Computed values

GaBe4SbTe4 (space group No. 44), (010) slab by band alignment in G0W0 (on r2SCAN's bands) -> surface ionization energy (G0W0) 5.53 eV, depth of the G0W0 conduction band minimum below the vacuum level at the most stable surface 3.41 eV
PbSbO2I (space group No. 107), (105) slab by band alignment in G0W0 (on r2SCAN's bands) -> surface ionization energy (G0W0) 6.41 eV, depth of the G0W0 conduction band minimum below the vacuum level at the most stable surface 4.04 eV